compound	symmetry	system	functional	result
Ag2FeSbO6	#14	-	r2SCAN+U	Curie-Weiss temperature θCW -61 K
WAl12	Im-3	-	DFT (r2SCAN)	ħω_p 3.57 eV; rms electron group velocity at EF 5.56 ×10⁵ m/s; product of electrical resistivity ρ and carrier mean free path λ 23.5 ×10⁻¹⁶ Ω m²
intermetallic ScZrGa4	#44	-	DFT (r2SCAN)	ħω_p 3.66 eV; rms electron group velocity at EF 4.93 ×10⁵ m/s; product of electrical resistivity ρ and carrier mean free path λ 19.6 ×10⁻¹⁶ Ω m²; minimum plasma frequency 2.80 eV; maximum plasma frequency 4.09 eV; ρλ product along the best axis 16.4 ×10⁻¹⁶ Ω m²
CaCoP2O7	#2	temp. 300 K	r2SCAN+U	single-grain lattice thermal conductivity κl (a axis, 100 nm grain) 1.6 W/m·K; intragranular κ_lat along the b axis (grain size 100 nm) 1.8 W/m·K; κL ∥ c (within one 100 nm grain) 2.0 W/m·K